Calculated properties

| formula | symmetry | system | functional | remark | result |
|---|---|---|---|---|---|
| tetragonal Ca4La2Bi3O2 | No. 139 | - | r2SCAN+rVV10 | - | mean Bader basin volume (Ca) 14.1 Å³; mean Bader basin volume (La) 25.3 Å³; mean Bader basin volume (Bi) 50.8 Å³; mean Bader basin volume (O) 17.2 Å³ |
| monoclinic ordered Sr0.5Ca0.5N | No. 12 | - | r2SCAN | - | quadrupole coupling size (Ca) 3.98 MHz; highest NQR line (Ca) 0.801 MHz |
| Ca3(PO4)2 | R-3m | (0001) surface, ending in Ca over 3 O | r2SCAN | - | tensile surface stress averaged over directions 0.0 N/m |
| Pt2TaGa | P4/mmm | - | r2SCAN | - | nearest neighbours (Pt–Ga) 2.70 Å; nearest neighbours (Pt–Ta) 2.83 Å |
| monoclinic Fe4NiIr | No. 11 | - | r2SCAN | - | states at the Fermi level 0.67 per eV per atom |
| orthorhombic Li3CdSi | No. 63 | - | r2SCAN | - | states at the Fermi level per eV per atom of its element (Cd 4d) 0.007; states at the Fermi level per eV per atom of its element (Si 3p) 0.50 |
| CoSn2(110) on Ca2Si(001) | - | - | r2SCAN+rVV10 | this method failed a lab check: work of separation | work of separation 1.62 J/m² |
| tetragonal Bi3S3O2 | No. 139 | uniaxial strain ∥ [100]: +1.5% | HSE06+D3(BJ) | - | computed band gap 0.57 eV |
| L12 Ni3In | - | germanium substituting for indium (GeIn), doped with 12.5% germanium | r2SCAN | - | lattice constant a 3.683 Å; mean distance from the doped site to its 12 nearest neighbours 2.532 Å; change in volume per atom -1.644 % |
| orthorhombic calcium peroxide | No. 33 | - | r2SCAN shifted to the HSE06 gap | - | onset of direct absorption at 1 per μm 5.89 eV; computed onset above band gap 0.07 eV; onset of direct absorption at 10 per μm 6.12 eV; direct absorption at 589 nm 0.00 per μm; efficiency of an ideal solar cell 0.5 μm thick by direct absorption 0.0 % |
| monoclinic C2H5N3O3 | No. 9 | under an applied pressure of 4 GPa | HSE06+BSE | - | binding energy of the lowest direct exciton 1.973 eV; energy of the lowest bright exciton 3.689 eV |
| Sc6PdTe2 | P-62m | - | r2SCAN | - | log moment slope with log volume 1.72; hydrostatic bulk modulus 77.7 GPa |
| monoclinic CdZnGa3As3Se2 | No. 5 | - | r2SCAN+rVV10 | - | energy of formation -0.55 eV per atom |
| tetragonal LaRhGeO | No. 129 | - | PBEsol | - | volume 17.9 Å³ per atom |
| trigonal CsTlZrF6 | No. 149 | - | vdW-DF3-opt2 | - | mean electron mass 1.37 electron masses |
| monoclinic Na2SrPuS4 | No. 10 | - | r2SCAN | - | magnetisation 0.24 T |
| hexagonal RaOsO3 | No. 194 | - | r2SCAN | - | sizes of spin moments (with spin-orbit coupling, Os) 0.52 μB |
| triclinic TeSe | No. 1 | - | r2SCAN+rVV10 | - | hole mass (at 31° from the normal to the ab plane) 0.18 m_e; hole mass (at 33° from the normal to the ac plane) 0.37 m_e; hole mass (at 32° from a) 0.48 m_e |
| tetragonal SrCoZnP | No. 129 | - | r2SCAN+rVV10 | - | bulk modulus 59 GPa |
| triclinic C18H30Ag6N4O18S2 | No. 2 | - | r2SCAN with spin–orbit coupling | - | valence spin splitting 0.00 meV; valence spin splitting coefficient α 0.00 eV Å; conduction spin splitting 0.00 meV; conduction spin splitting coefficient α 0.00 eV Å |
| amorphous W59Ni23P18 | - | - | r2SCAN | a learned potential made the glass | density 14.967 g/cm³; mean coordination 12.017; mean bond length 2.716 Å; formation energy 0.060 eV/atom |
| Cu4Au5Ga2 | C2/m | - | r2SCAN | - | volume 15.0 Å³ per atom |
| AuSn5Sb4 | I4/mmm | - | r2SCAN+rVV10 | metallic, and in good metals electrons carry most of the heat | bulk over shear modulus 2.60; longitudinal sound speed 3.50 km/s; transverse sound speed 1.77 km/s; mean sound speed 1.98 km/s; Debye temperature 196 K; minimum lattice thermal conductivity 0.43 W/(m K) |
| tetragonal Mn2RhPt | No. 139 | - | PBEsol | - | resistivity at 300 K (a) 21 μΩ cm; resistivity at 300 K (c) 32 μΩ cm |